Calculated properties

orthorhombic dimolybdenum carbide | SCAN | unit cell volume (12 atoms) 147.7 Å³
AuRhNbTa in P4mm | DFT-r2SCAN | unit cell volume 67.36 Å³ | number of formula units Z 1 | volume per atom 16.84 Å³
Ce3Al in P63/mmc | DFT-r2SCAN | unit cell volume 211.4 Å³ | number of atoms in the cell 8 | volume per atom 26.43 Å³
yttrium(III) selenide in R-3 | SevenNet-l3i5 (machine-learned potential) | unit cell volume (hexagonal axes, Z = 6) 909.0 Å³
Hf3Lu2S9 in C2/m | r2SCAN+D4 | unit cell volume 2619 Å³ | number of atoms in the cell 112
Te24O49 in P1 | r2SCAN+rVV10 | unit cell volume (73 atoms) 1096 Å³
rubidium dibromoiodide in P63/mmc | DFT-r2SCAN | unit cell volume 437.4 Å³ | number of atoms in the cell 8 | volume per atom 54.67 Å³
Pu2UN4 in Pbam | DFT-r2SCAN | unit cell volume 206.6 Å³ | number of atoms in the cell 14 | volume per atom 14.76 Å³